Pd2CoY6 (space group #14)
functional: r2SCAN
field gradient Vzz (Co): -0.81 ×10²¹ V/m²
field gradient's asymmetry (Co): 0.94
quadrupole coupling size (Co): 8.24 MHz
highest NQR line (Co): 1.60 MHz
field gradient Vzz (Pd): -8.06 ×10²¹ V/m²
field gradient's asymmetry (Pd): 0.95

Sb2OSe2 (space group #12)
functional: r2SCAN+rVV10 and r2SCAN
electron Frohlich coupling: 1.41
electron polaron binding: 36 meV
electron polaron mass: 0.54 m_e
mean longitudinal polar phonon: 24 meV

PtCoMoFe (space group #123), 2/2 SL
functional: PET-OMat-S (machine-learned potential)
volume: 13.5 Å³/atom

Al2MgS4 (space group #82)
functional: HSE06
energy of formation: -1.32 eV/atom

TiGeO3 (space group #148)
functional: r2SCAN+U+rVV10
energy of formation: -2.45 eV/atom

P3121 GaPO4(0001) on R3m KNO3(11-20)
functional: r2SCAN+rVV10 with HSE06 band edges
valence offset (film less substrate): -0.443 eV
conduction offset (film less substrate): 1.22 eV

KSb4F13 (space group #82)
functional: r2SCAN shifted to the HSE06 gap
refractive index at long wavelengths: 1.64
electronic permittivity: 2.69
refractive index at 589 nm: 1.66
birefringence at long wavelengths: 0.028
birefringence at 589 nm: 0.031
Abbe number: 40

Sn2P (space group #63)
functional: r2SCAN
states at the Fermi level per eV per atom of its element (Sn 5s): 0.074
states at the Fermi level per eV per atom of its element (Sn 5p): 0.27
states at the Fermi level per eV per atom of its element (P 3p): 0.15